According to r2SCAN, a self-trapped electron in K2Sn(NH2)6 (R-3) (remark: no self-trapped carrier was found) has an E_ST of 0.00 eV.
According to r²SCAN+rVV10, a self-trapped hole polaron in orthorhombic HgSe4Zn3 (Pmn21, orthorhombic) (remark: no self-trapped carrier was found) has an E_ST of 0.00 eV.
At the r²SCAN+rVV10 level, a self-trapped electron polaron in tetragonal BiF5 (I4/m, tetragonal) shows an E_ST of 0.43 eV, a depth of the level below the bottom of the conduction band of 1.57 eV, a strain energy of the distorted lattice of 1.14 eV and a barrier height for site-to-site hopping of 0.26 eV.
According to r²SCAN+rVV10, a self-trapped electron polaron in rhombohedral AlSbTeZn (R3m, rhombohedral) (remark: no self-trapped carrier was found) has an E_ST of 0.00 eV.
At the r2SCAN level, a self-trapped electron polaron in monoclinic Ba2Ga2MgP4 (C2/m, monoclinic) (remark: no self-trapped carrier was found) shows an E_ST of 0.00 eV.
At the r2SCAN level, a self-trapped hole polaron in hexagonal AgLa3Se7Si (P63, hexagonal) (remark: no self-trapped carrier was found) shows an E_ST of 0.00 eV.
At the r2SCAN level, a self-trapped hole polaron in kesterite Cu2GeS4Zn (remark: no self-trapped carrier was found) shows an E_ST of 0.00 eV.
According to r2SCAN, a self-trapped electron polaron in monoclinic Ga4O8Ti (C2/m, monoclinic) has an E_ST of 0.54 eV, a depth of the level below the bottom of the conduction band of 1.39 eV and a strain energy of the distorted lattice of 0.85 eV.
At the r2SCAN level, a self-trapped hole polaron in triclinic Mg2O7V2 shows an E_ST of 0.74 eV, a height of the level above the top of the valence band of 1.89 eV and a strain energy of the distorted lattice of 1.15 eV.
At the r2SCAN level, a self-trapped hole polaron in monoclinic Al2Cu2SSe3 (C2, monoclinic) (remark: no self-trapped carrier was found) shows an E_ST of 0.00 eV.